Simulation summary

| crystal | symmetry | method | isochoric heat capacity (50 K) [J/(mol K)] | isochoric heat capacity (100 K) [J/(mol K)] | isochoric heat capacity (200 K) [J/(mol K)] | isochoric heat capacity (298 K) [J/(mol K)] | isochoric heat capacity (600 K) [J/(mol K)] | isochoric heat capacity (1000 K) [J/(mol K)] |
|---|---|---|---|---|---|---|---|---|
| KLuP2O7 | P21/c | r²SCAN | 47 | 94 | 150 | 185 | 239 | 260 |
| AgSbP₂S₆ | P1̄, no. 2 | r²SCAN+rVV10 | 68 | 129 | 190 | 216 | 240 | 246 |
| MnTi₂O₅ | Cmcm, no. 63 | r²SCAN+U | 16.0 | 56.0 | 118.4 | 151.2 | 184.0 | 193.6 |
| Hg₃BeTe₄ | I4̄2m, no. 121 | r²SCAN+rVV10 | 104.8 | 151.2 | 180.0 | 189.6 | 196.8 | 198.4 |
| double perovskite LiLa₂OsO₆ | - | r²SCAN | 37 | 89 | 163 | 199 | 234 | 244 |
| YZn₁₂ | I4/mmm, no. 139 | r²SCAN | 121 | 235 | 296 | 311 | 321 | 324 |
| PdF₄ | Fdd2, no. 43 | r²SCAN | 19.0 | 46.5 | 81.5 | 99.0 | 117.0 | 122.0 |
| CaMgSn | P-62m | r²SCAN | 23.7 | 50.7 | 67.2 | 71.1 | 73.8 | 74.4 |